Formula; Symmetry; Theory; Result
Gd2Fe7P4; Pmn21; PBE+U; cell volume V (Z = 2) 354.6 Å³
CaMg2Bi2; P-3m1; r²SCANh; unit cell volume (5 atoms) 150.2 Å³
TaNbO5; P2/m, monoclinic; LDA+U; "unit cell volume 228.3 Å³; number of formula units Z 2"
CaRuRhP2; I-4m2, tetragonal; HSE03; "volume of the conventional unit cell (10 atoms) 155.7 Å³; volume per atom 15.57 Å³"
Cu2ZrS3; C2/m; r2SCAN meta-GGA; unit cell volume (Z = 4) 451.9 Å³
PtAlSi; Pnma, orthorhombic; r2SCAN meta-GGA; unit cell volume (Z = 4) 187.2 Å³
Sc3InO2; Pmmn, orthorhombic; r2SCAN meta-GGA; cell volume V (Z = 2) 215.8 Å³
IrNiGeSi; Pmn21; PET-OMat-S (machine-learned potential); conventional cell volume (Z = 2) 114.3 Å³
AlNO4; P3_221, trigonal; DFT (PBE); volume of the unit cell (18 atoms) 184.7 Å³
zinc-blende SiSn; -; optB88-vdW; "unit cell volume 226.5 Å³; number of atoms in the cell 8"
AgPuCl4; C2/m, monoclinic; r²SCAN+rVV10; "volume of the conventional unit cell 323.0 Å³; number of atoms in the cell 12"
Ga4InAs5; I-4, tetragonal; DFT (PBEsol); "conventional cell volume 478.9 Å³; number of formula units Z 2"
Th2S3-type titanium sesquioxide; Pnma, orthorhombic; DFT (PBE); "unit-cell volume 184.0 Å³; number of formula units Z 4"
NaTl3Li4S4; P-43m, cubic; DFT-LDA; "cell volume V (12 atoms) 281.5 Å³; volume per atom 23.46 Å³"
SnHfSi2O7; C2, monoclinic; MS-PBEl; "cell volume 284.0 Å³; number of formula units Z 2; volume per atom 12.91 Å³"
PtPdPb4; P4/mmm, tetragonal; r2SCAN meta-GGA; conventional cell volume (Z = 1) 153.8 Å³